DFT results

Task: estimate the DFT-PBE result for CoNiB2 (cobalt nickel boride) (space group Amm2, No. 38).
Answer: unit cell volume (8 atoms) 63.50 Å³

Q: What does DFT-PBEsol give for Pb3WO6 (lead tungsten oxide) (space group C2/m, No. 12)?
A: The unit cell volume is 304.9 Å³ and the number of formula units Z is 2.

Task: estimate the DFT (r2SCAN) result for BaSrY2S5 (barium strontium yttrium sulfide) (space group C2/m, No. 12).
Answer: unit cell volume (144 atoms) 3789 Å³ and volume per atom 26.31 Å³

Task: estimate the MACE-MPA-0 (machine-learned potential) result for CHfN3V3 (space group I4mm, No. 107).
Answer: unit cell volume 154.9 Å³ and number of formula units Z 2

Q: What does DFT (LDA) give for Rb2LiYCl6 (rubidium lithium yttrium chloride) (space group Fm-3m, No. 225)?
A: The unit cell volume (Z = 4) is 1005 Å³.

Task: estimate the DFT (r2SCAN) result for Mo6Co7 (space group R-3m).
Answer: unit cell volume (hexagonal axes, 39 atoms) 500.4 Å³

Task: estimate the r2SCAN+rVV10 result for GeHf2KTe2 (space group P63/mmc, No. 194).
Answer: unit cell volume 316.8 Å³, number of formula units Z 2 and volume per atom 26.40 Å³

Q: What does DFT (r2SCAN) give for intermetallic La2Pd5Ga3 (space group Ibam, No. 72)?
A: The unit cell volume is 774.8 Å³, the number of atoms in the cell is 40 and the volume per atom is 19.37 Å³.